Computed values

According to HSE06, Cs₂Ni₂PaS₄ in C2/m has a maximum magnitude of the atomic-sphere moment μ(Ni) of 0.62 Bohr magnetons.

According to HSE06, Ba₇Nb(BO₃)₆ in R3̄ has a maximum magnitude of the atomic-sphere moment μ(Nb) of 0.52 Bohr magnetons.

According to HSE06, C₈H₁₆CuF₆N₄O₄V in P2/c has a maximum magnitude of the atomic-sphere moment μ(V) of 0.78 Bohr magnetons and a maximum magnitude of the atomic-sphere moment μ(Cu) of 0.73 Bohr magnetons.

At the HSE06 level, RhF₄ in Fdd2 shows a maximum magnitude of the atomic-sphere moment μ(Rh) of 0.54 Bohr magnetons and a maximum magnitude of the atomic-sphere moment μ(F) of 0.12 Bohr magnetons.

At the HSE06 level, AgZrTiS₄ in Imm2 shows a maximum magnitude of the atomic-sphere moment μ(Ti) of 0.81 Bohr magnetons.

According to HSE06, AgRhF₆ in P2₁/c has a maximum magnitude of the atomic-sphere moment μ(Rh) of 0.64 Bohr magnetons, a maximum magnitude of the atomic-sphere moment μ(Ag) of 0.62 Bohr magnetons and a maximum magnitude of the atomic-sphere moment μ(F) of 0.11 Bohr magnetons.

At the HSE06 level, Na₃Zn₂NiF₉ in P3̄m1 shows a maximum magnitude of the atomic-sphere moment μ(Ni) of 1.75 Bohr magnetons.

According to HSE06, MgAm₆WO₁₂ in R3̄ has a maximum magnitude of the atomic-sphere moment μ(Am) of 5.49 Bohr magnetons and a maximum magnitude of the atomic-sphere moment μ(W) of 0.47 Bohr magnetons.